DFT results

r2SCAN predicts that CaMg3Zn3 in P21/m has a Zn 3d orbital occupancy per atom of 10 and an EF-referenced center of mass of the occupied Zn 3d partial DOS of -7.69 eV.
HSE06 gives Rb2AgLuF6 in Fm-3m a formation energy from the elements of -3.07 eV atom⁻¹.
mBEEF predicts that ScPdSn in F-43m has a calculated band gap Eg of 0.00 eV.
vdW-DF3-opt2 predicts that NdB6 in Pm-3m has an elastic stiffness c33 of 473 GPa, an elastic stiffness c44 of 67.8 GPa and an elastic stiffness c66 of 67.8 GPa. Measurements on it find a C44 of 59 GPa (single crystal, 200 K, ultrasonic).
r2SCAN predicts that LaPtCu2 in R3m has an average net Bader charge per La atom of 1.57 e, an average net Bader charge per Pt atom of -1.23 e and an average net Bader charge per Cu atom of -0.17 e.
r2SCAN gives TlTaWO6 in Ima2 an isochoric specific heat capacity (298 K) of 0.260 kJ/(kg K).
r2SCAN gives Ca2ScTaO6 in P2_1/m (absolute temperature 300 K) a phonon frequency below which 50% of the heat is carried of 75 cm-1 and a phonon frequency below which 90% of the heat is carried of 281 cm-1.
r2SCAN+rVV10 predicts that P63/mmc Zr(10-10) on R-3m GaGeTe(0001) (remark: this method failed a lab check: work of separation) has a work of interfacial separation of 1.82 J m⁻².
r2SCAN predicts that MnCr2HfS6 in R3 has a formation energy relative to the convex hull of 101 meV per atom, a crystal binding energy relative to isolated atoms of 4.65 eV atom⁻¹, a ρ_calc of 4.73 g/cm^3 and a ΔHf (incl. SOC) of -1.215 eV atom⁻¹.
r2SCAN predicts that Ca6MgAl2 in Immm (remark: metallic, and in good metals electrons carry most of the heat) has a K/G of 1.89, a longitudinal wave velocity of 5.04 km/s, a transverse sound velocity of 2.81 km/s, an average speed of sound of 3.13 km/s, a Debye characteristic temperature of 288 K and a minimum lattice thermal conductivity κ_min of 0.57 W/(m·K).
r2SCAN predicts that YZr2In in P4/mmm has an ε2^inter(3 eV) of 9.6 and an ε2^inter(5 eV) of 7.7.
r2SCAN predicts that BaGeTeO6 in P312 has a mean Ba on-site force constant of 91 N/m, a mean Ge on-site force constant of 424 N/m, a mean Te on-site force constant of 765 N/m and a mean O on-site force constant of 245 N/m.